Computed values

With r2SCAN, we obtain for SrMg(SO4)2 (R-3) a Cv (T = 50 K) of 36 J/(mol K), a Cv (T = 100 K) of 90 J/(mol K), a Cv (T = 200 K) of 155 J/(mol K), a Cv (T = 298 K) of 194 J/(mol K), a Cv (T = 600 K) of 256 J/(mol K) and a Cv (T = 1000 K) of 281 J/(mol K). Calculations on Ga2Al2Sb2O9 (Pbam) with r2SCAN yield a Cv (T = 50 K) of 38 J/(mol K), a Cv (T = 100 K) of 104 J/(mol K), a Cv (T = 200 K) of 208 J/(mol K), a Cv (T = 298 K) of 272 J/(mol K), a Cv (T = 600 K) of 340 J/(mol K) and a Cv (T = 1000 K) of 362 J/(mol K). Calculations on Cu3WO6 (Pa-3) with r2SCAN yield a Cv (T = 50 K) of 37 J/(mol K), a Cv (T = 100 K) of 86 J/(mol K), a Cv (T = 200 K) of 155 J/(mol K), a Cv (T = 298 K) of 192 J/(mol K), a Cv (T = 600 K) of 231 J/(mol K) and a Cv (T = 1000 K) of 242 J/(mol K). With r²SCAN+U, we obtain for MnFeF5 (C2/c) a Cv (T = 50 K) of 34.3 J/(mol K), a Cv (T = 100 K) of 79.8 J/(mol K), a Cv (T = 200 K) of 128.1 J/(mol K), a Cv (T = 298 K) of 149.1 J/(mol K), a Cv (T = 600 K) of 167.3 J/(mol K) and a Cv (T = 1000 K) of 171.5 J/(mol K).